Computed values

[r²SCAN+U+rVV10] FeBAs₂O₆ (C2/c, no. 15): cell volume V (40 atoms) = 508.0 Å³, volume per atom = 12.70 Å³
[MS-B86bl] pyrite-type GeN₂: cell volume V (Z = 4) = 103.6 Å³, volume per atom = 8.633 Å³
[rigid-ion Morse (force field)] TiZrCaSrO₆ (Pmm2, no. 25): cell volume V = 129.7 Å³, number of formula units Z = 1
[DFT (r2SCAN)] CsGaS2 (C2): cell volume V (Z = 4) = 563.0 Å³, volume per atom = 35.19 Å³
[LAK] B1 NbC: cell volume V (Z = 4) = 91.76 Å³
[MACE-MPA-0 (machine-learned potential)] BiGa2AlN4 (Ama2): cell volume V = 426.9 Å³, number of formula units Z = 4
[SevenNet-l3i5 (machine-learned potential)] CsTlAgTiF6 (F-43m): cell volume V = 872.7 Å³, number of formula units Z = 4
[vdW-DF] ZrOS (P3m1, no. 156): cell volume V = 56.59 Å³, number of atoms in the cell = 3